SnPbMg₂Se₂Te₂ (P3m1), m/n superlattice, m = 1, n = 1; AM05 (remark: doubtful: it includes the strain energy of another functional's geometry); energy of formation -0.64 eV per atom
HfTi2Ni2 (P4/mbm); r2SCAN; states at the Fermi level per eV per atom of its element (Hf 5d) 1.03; states at the Fermi level per eV per atom of its element (Ti 3d) 0.97; states at the Fermi level per eV per atom of its element (Ni 3d) 0.42